Formula, Space group, Method, Result
columbite NiNb₂O₆, -, r2SCAN+U, average spin moment m_s per Ni site including the moments it induces 2 μB
SrMnO₂Cl, Cmcm, DFT-r2SCAN, average spin moment m_s per Mn site including the moments it induces 3.94 μB
K₂MnSi₃O₈, P1, r2SCAN+U, average spin moment m_s per Mn site including the moments it induces 5 μB
defect chalcopyrite MnGa₂Se₄, -, DFT-r2SCAN, average spin moment m_s per Mn site including the moments it induces 5 μB
FeAsO₄, P1̄, r2SCAN+U, average spin moment m_s per Fe site including the moments it induces 5 μB
CrFeGe, P3̄m1, DFT-r2SCAN, average spin moment m_s per Fe site including the moments it induces 1.43 μB
Li₂CrV(P₂O₇)₂, P1, r2SCAN+U, average spin moment m_s per Cr site including the moments it induces 3 μB; average spin moment m_s per V site including the moments it induces 2 μB
MgInVO₄, P4₁22, r2SCAN+U, average spin moment m_s per V site including the moments it induces 2 μB
Fe₂GeO₅, Cmcm, DFT-r2SCAN, average spin moment m_s per Fe site including the moments it induces 4.79 μB
FrK₂CoO₂, I4/mmm, DFT-r2SCAN, average spin moment m_s per Co site including the moments it induces 2 μB
Mo₂FeNi₃, P6₃/mmc, DFT-r2SCAN, average spin moment m_s per Fe site including the moments it induces 5.72 μB
Sr2BiMnS5, Cmc21, DFT-r2SCAN, average spin moment m_s per Mn site including the moments it induces 4 μB